{"compound": "Ti2Pt3Se10", "space_group": "C2/m", "method": "r2SCAN+D3(BJ)", "unit cell volume [Å³]": 654.7, "number of atoms in the cell": 30}
{"compound": "Cu3SbTe4", "space_group": "I-42m", "method": "PET-OMat-S (machine-learned potential)", "unit cell volume [Å³]": 457.0, "number of formula units Z": 2}
{"compound": "zinc-blende boron monophosphide", "method": "HSE06", "unit cell volume [Å³]": 92.27, "number of formula units Z": 4}
{"compound": "SrAl2Si2", "space_group": "P-3m1", "method": "PBEsol", "unit cell volume [Å³]": 110.8, "number of atoms in the cell": 5}
{"compound": "Ba5Y8Zn4O21", "space_group": "I4/m", "method": "r2SCAN+rVV10", "unit cell volume (Z = 2) [Å³]": 1069}
{"compound": "SrAg2Al2", "space_group": "P4/nmm", "method": "PET-MAD-S 1.6 (machine-learned potential)", "unit cell volume [Å³]": 220.6, "number of formula units Z": 2}
{"compound": "InAl4As4Bi", "space_group": "R3m", "method": "GFN1-xTB (tight binding)", "unit cell volume (hexagonal axes) [Å³]": 753.6, "number of formula units Z": 3, "volume per atom [Å³]": 25.12}
{"compound": "V2ZnHg3Ga2", "space_group": "Fmmm", "method": "LDA", "unit cell volume [Å³]": 504.1, "number of formula units Z": 4}
{"compound": "TaW2Ti4Nb2", "space_group": "C2/m", "method": "PBEsol", "unit cell volume [Å³]": 296.9, "number of formula units Z": 2}
{"compound": "cubic perovskite calcium hafnium oxide", "space_group": "Pm-3m", "method": "r²SCAN", "unit cell volume (5 atoms) [Å³]": 67.35, "volume per atom [Å³]": 13.47}
{"compound": "ScInZnN", "space_group": "Cmcm", "method": "PET-MAD-S 1.6 (machine-learned potential)", "unit cell volume (16 atoms) [Å³]": 268.7}
{"compound": "Al4AsP3O16", "space_group": "I-4", "method": "PBE+D3", "unit cell volume (48 atoms) [Å³]": 718.2}
{"compound": "Ag2In2TeSe3", "space_group": "Fmm2", "method": "PBE", "unit cell volume [Å³]": 971.2, "number of atoms in the cell": 32}
{"compound": "TiNiBe", "space_group": "Pnma", "method": "r²SCAN", "unit cell volume [Å³]": 141.0, "number of formula units Z": 4}
{"compound": "BiInS2", "space_group": "R3m", "method": "PBEsol", "unit cell volume (hexagonal axes, 12 atoms) [Å³]": 309.3}
{"compound": "MgSnO", "space_group": "P4/mmm", "method": "r2SCAN+rVV10", "unit cell volume [Å³]": 1159, "number of formula units Z": 25, "volume per atom [Å³]": 15.45}